r2SCAN with HSE06 band edges gives the point defect Mg_Cu in CuNdS2 (#14) (remark: 4f levels left out) a transition level ε(+1/0) measured from the VBM of 2.05 eV and a transition level ε(+1/0) measured down from the CBM of 0.02 eV.

r2SCAN+rVV10 gives AuO2Rb5Te (#123) a hull distance of 0.0 meV per atom, an E_coh per atom of 2.98 eV atom⁻¹, a mass per unit volume of 4.37 g/cm3 and a DFT+SOC formation energy of -1.178 eV atom⁻¹.